DFT results

Calculations on KLaBr4 in P4/mmm with DFT-r2SCAN yield a unit cell volume (6 atoms) of 206.0 Å³.
Calculations on rocksalt BaS in Fm-3m with revPBE+D3 yield a unit cell volume of 257.2 Å³ and a number of formula units Z of 4.
Calculations on Ho4PdGa12 in Im-3m with DFT-r2SCAN yield a unit cell volume (Z = 2) of 620.8 Å³.
With DFT-r2SCAN, we obtain for RbAuI3 in C2/m a unit cell volume of 843.0 Å³ and a number of atoms in the cell of 20.
Calculations on HfTiSiGe in P2_1/m with DFT-r2SCAN yield a unit cell volume of 131.6 Å³ and a number of formula units Z of 2.
Calculations on NbTa2Mo6 in P-31m with LAK yield a unit cell volume (Z = 1) of 153.9 Å³ and a volume per atom of 17.10 Å³.
Calculations on ScCsSe2 in R-3m with HISS yield a unit cell volume (hexagonal axes) of 348.1 Å³ and a number of formula units Z of 3.
With DFT-r2SCAN, we obtain for CaPdSeO6 in P312 a unit cell volume (Z = 1) of 108.7 Å³ and a volume per atom of 12.08 Å³.
With r2SCAN+rVV10, we obtain for Ba3Ge2As4 in P21/c a unit cell volume of 1097 Å³ and a number of atoms in the cell of 36.
Calculations on SnCl3Br in Pmn2_1 with r2SCAN+D3(BJ) yield a unit cell volume (Z = 2) of 325.7 Å³.
Calculations on ThGa in Pnma with DFT-PBE yield a unit cell volume of 206.6 Å³ and a number of formula units Z of 4.
Calculations on Li2UP2 in P-3m1 with r2SCAN+rVV10 yield a unit cell volume of 94.70 Å³ and a number of formula units Z of 1.